First-principles data

We ran r2SCAN+U+rVV10 on CdMnSnCl$_6$ (P-31c) and found that its net magnetic moment is 0.00 μB per formula unit.
When Lu$_3$HfCN$_3$ (R3m) is calculated with DFT-r2SCAN, the net magnetic moment is 0.00 μB per formula unit.
When CaTa2O6 (P-3) is calculated with DFT-r2SCAN, the net magnetic moment is 0.00 μB per formula unit.
When Cs$_{12}$Ir$_3$VF$_{28}$ (Immm) is calculated with DFT-r2SCAN (remark: the magnetic order is undecided), the net magnetic moment is 4.00 μB per formula unit.
When NaSrTiRuO$_6$ (C2/m) is calculated with r2SCAN+rVV10, the net magnetic moment is 0.00 μB per formula unit.
When Hf$_2$Ti$_3$Al (P-6m2) is calculated with DFT-r2SCAN, the net magnetic moment is 0.79 μB per formula unit.
When Zn$_2$TeS (Cm) is calculated with DFT-r2SCAN, the net magnetic moment is 0.00 μB per formula unit.
We ran DFT-r2SCAN on cadmium(II) telluride (P6$_4$22) and found that its net magnetic moment is 0.00 μB per formula unit.
We ran DFT-PBEsol on Ni$_4$Pd (Immm) and found that its net magnetic moment is 2.94 μB per formula unit.
When CaLa$_2$PtO$_6$ (P2$_1$/c) is calculated with r2SCAN+rVV10, the net magnetic moment is 0.00 μB per formula unit.
We ran DFT-PBEsol on BaTi$_3$O$_6$ (P4/mmm) (remark: another spin order may be lower) and found that its net magnetic moment is 1.68 μB per formula unit.
We ran DFT-r2SCAN on VRuAs (P-62m) and found that its net magnetic moment is 0.00 μB per formula unit.
When Sr2LaAlO5 (I4/mcm) is calculated with DFT-r2SCAN, the net magnetic moment is 0.00 μB per formula unit.
We ran r2SCAN+U on NiFeO(AsO$_4$) (C2/m) and found that its net magnetic moment is 0.00 μB per formula unit.
When CrB$_2$C$_2$ (Pnnm) is calculated with DFT-PBE, the net magnetic moment is 0.00 μB per formula unit.
We ran DFT-PBE on SrCu2SiSe4 (I222) and found that its net magnetic moment is 0.00 μB per formula unit.
We ran DFT-PBE on CrCoBr4 (Cmmm) (remark: another spin order may be lower) and found that its net magnetic moment is 1.00 μB per formula unit.
When Na$_2$ZnGeO$_4$ (Pna2$_1$) is calculated with DFT-r2SCAN, the net magnetic moment is 0.00 μB per formula unit.
We ran DFT-r2SCAN on LiSc$_2$RuO$_6$ (P2$_1$/c) and found that its net magnetic moment is 0.00 μB per formula unit.
We ran HSEsol on In2TeSe2 (I41md) and found that its net magnetic moment is 0.00 μB per formula unit.
We ran DFT-r2SCAN on Ag$_2$GeS$_3$ (Cmc2$_1$) and found that its net magnetic moment is 0.00 μB per formula unit.
We ran DFT-r2SCAN on CrAsS (Pmn2$_1$) and found that its net magnetic moment is 3.0 μB per formula unit.
When GdPt (Pnma) is calculated with DFT-r2SCAN, the net magnetic moment is 7.3 μB per formula unit.
When MnRhCoZn (F-43m) is calculated with DFT-HSE06 (remark: other calculations of this phase find no net moment), the net magnetic moment is 5.87 μB per formula unit.